DFT results

[r²SCAN] tetragonal Rb₅Au₂Te (space group I4/mcm): mean net atomic charge of Rb from Bader analysis = 0.71 e, mean net atomic charge of Au from Bader analysis = -1.00 e, mean net atomic charge of Te from Bader analysis = -1.55 e
[r2SCAN+rVV10] BaAsF (space group C2/m): mean net atomic charge of Ba from Bader analysis = 1.52 e, mean net atomic charge of As from Bader analysis = -0.65 e, mean net atomic charge of F from Bader analysis = -0.87 e
[r2SCAN+rVV10] rhombohedral Rb₃Tl₃GeI₈ (space group R3̄m): mean net atomic charge of Rb from Bader analysis = 0.82 e, mean net atomic charge of Tl from Bader analysis = 0.60 e, mean net atomic charge of Ge from Bader analysis = 0.80 e, mean net atomic charge of I from Bader analysis = -0.63 e
[r²SCAN] tetragonal Dy₅Au₂Sb (space group I4/mcm): mean net atomic charge of Dy from Bader analysis = 1.33 e, mean net atomic charge of Au from Bader analysis = -2.25 e, mean net atomic charge of Sb from Bader analysis = -2.04 e
[r²SCAN] rhombohedral Zr₈C₅N₃ (space group R3̄m): mean net atomic charge of Zr from Bader analysis = 2.03 e, mean net atomic charge of C from Bader analysis = -2.11 e, mean net atomic charge of N from Bader analysis = -1.89 e
[r²SCAN] orthorhombic Ti₅Al (space group Cmmm): mean net atomic charge of Ti from Bader analysis = 0.33 e, mean net atomic charge of Al from Bader analysis = -1.44 e
[r²SCAN] orthorhombic Bi(SeO₃)Br (space group P2₁2₁2₁): mean net atomic charge of Bi from Bader analysis = 1.94 e, mean net atomic charge of Se from Bader analysis = 2.07 e, mean net atomic charge of Br from Bader analysis = -0.56 e, mean net atomic charge of O from Bader analysis = -1.15 e
[r²SCAN] tetragonal BaAl₄Sb₂O₁₂ (space group I4/m): mean net atomic charge of Ba from Bader analysis = 1.69 e, mean net atomic charge of Al from Bader analysis = 2.59 e, mean net atomic charge of Sb from Bader analysis = 3.08 e, mean net atomic charge of O from Bader analysis = -1.52 e
[r²SCAN] monoclinic Rh₂Al₈Ge (space group C2/m): mean net atomic charge of Ge from Bader analysis = -1.81 e
[r²SCAN] orthorhombic La₃TeO₇ (space group Cmcm): mean net atomic charge of La from Bader analysis = 2.16 e, mean net atomic charge of Te from Bader analysis = 2.82 e, mean net atomic charge of O from Bader analysis = -1.33 e
[r²SCAN] monoclinic Sr₂MgRuO₆ (space group C2/m): mean net atomic charge of Sr from Bader analysis = 1.64 e, mean net atomic charge of Mg from Bader analysis = 1.76 e, mean net atomic charge of Ru from Bader analysis = 2.26 e, mean net atomic charge of O from Bader analysis = -1.22 e
[r2SCAN+rVV10] monoclinic InCmCl₆ (space group C2): mean net atomic charge of In from Bader analysis = 1.74 e, mean net Bader charge per curium atom = 2.07 e, mean net atomic charge of Cl from Bader analysis = -0.64 e
[r2SCAN+U] trigonal RbFe(SeO₄)₂ (space group P321): mean net atomic charge of Rb from Bader analysis = 0.91 e, mean net atomic charge of Fe from Bader analysis = 2.06 e, mean net atomic charge of Se from Bader analysis = 3.01 e, mean net atomic charge of O from Bader analysis = -1.12 e
[r²SCAN] cubic tin (space group Pm3̄m): mean net atomic charge of Sn from Bader analysis = 0.00 e
[r²SCAN] Mn4Cu2Ga3 (space group P-6m2): mean net atomic charge of Mn from Bader analysis = 0.42 e, mean net atomic charge of Cu from Bader analysis = -0.39 e, mean net atomic charge of Ga from Bader analysis = -0.30 e
[r2SCAN+U] double perovskite Nd₂NiMnO₆: mean net atomic charge of Nd from Bader analysis = 2.22 e, mean net atomic charge of Ni from Bader analysis = 1.34 e, mean net atomic charge of Mn from Bader analysis = 1.97 e, mean net atomic charge of O from Bader analysis = -1.29 e